tetragonal Ba<sub>2</sub>Sc<sub>5</sub>Pt<sub>4</sub>Sb<sub>5</sub>S<sub>2</sub> [I-4m2, no. 119]
functional: DFT-r2SCAN
G-modulus: 39 GPa
elastic modulus: 101 GPa

TiZnSr2S5 [Cmc2_1]
functional: r2SCAN shifted to the HSE06 gap
refractive index along the a axis at 589 nm: 3.56
real part of the refractive index for E ∥ b at 589 nm: 3.35
refractive index for 589 nm light polarised parallel to the c-axis: 2.81

orthorhombic KTa<sub>5</sub>O<sub>13</sub> [Pbcm, no. 57]
functional: DFT-r2SCAN
binding energy per atom relative to free atoms (SOC included): 7.03 eV atom⁻¹

tetragonal Ir<sub>5</sub>CuGa<sub>4</sub> [P4/mmm, no. 123]
functional: DFT-r2SCAN
V<sub>zz</sub>(Cu): 1.77 ×10²¹ V/m²
Cu quadrupolar asymmetry parameter η<sub>Q</sub>: 0.00
absolute value of the nuclear quadrupole coupling constant of copper: 9.41 MHz
highest-frequency Cu NQR line: 4.70 MHz

zinc-blende SiGe, applied [001]–[110] shear of +4.5%
functional: DFT-HSE06
calculated energy gap: 0.85 eV
experimental value: Si0.5Ge0.5 (alloy, amorphous): optical gap 1.43 eV (film, hydrogenated a-Si,Ge:H, about 50 at.% Ge, magnetron sputtered, Tauc plot)

triclinic Ga<sub>3</sub>Sb<sub>2</sub>As [P-1, no. 2]
functional: PET-OMAD-S (machine-learned potential)
maximum zone-centre phonon frequency ω<sub>max</sub> of the modelled cell: 244.5 1/cm
mixing enthalpy with respect to R-3m GaSb and R-3m GaAs: 5.600 meV per atom

rhombohedral Sr<sub>2</sub>YMg<sub>9</sub> [R-3m, no. 166]
functional: DFT-r2SCAN
G-modulus: 18.2 GPa
elastic modulus: 46.2 GPa
negative ratio of transverse to axial strain: 0.27
mass density: 2.39 g/cm3
K: 33.6 GPa
universal anisotropy index A^U: 0.21

rhombohedral MgGa<sub>2</sub>Se<sub>2</sub>S<sub>2</sub> [R-3m, no. 166], missing Mg atom
functional: r2SCAN+rVV10 with HSE06 band edges
ε(-1/-2) − E<sub>v</sub>: 1.25 eV
E<sub>c</sub> − ε(-1/-2): 1.13 eV

LaTaO4 [Cmc21], -1.5% uniaxial strain along [100]
functional: DFT-PBEsol
remark: doubtful
electron band mass: 1.22 m₀

SrCa2MgPd [P4/mmm]
functional: DFT-r2SCAN
V<sub>zz</sub>(Sr): -0.94 ×10²¹ V/m²
Sr quadrupolar asymmetry parameter η<sub>Q</sub>: 0.00
absolute value of the nuclear quadrupole coupling constant of strontium: 6.93 MHz
highest-frequency Sr NQR line: 1.16 MHz
V<sub>zz</sub>(Ca): -3.90 ×10²¹ V/m²
Ca quadrupolar asymmetry parameter η<sub>Q</sub>: 0.09

monoclinic Y<sub>6</sub>Pt<sub>2</sub>Te<sub>3</sub>S [C2/m, no. 12]
functional: r2SCAN+rVV10
elastic constant C<sub>46</sub>: 12.6 GPa

orthorhombic TaRhB<sub>3</sub> [Cmcm, no. 63]
functional: DFT-r2SCAN
CIE 1976 lightness: 79
CIELAB a*: -3
color parameter b*: 3
colour coordinate C* (CIELAB): 4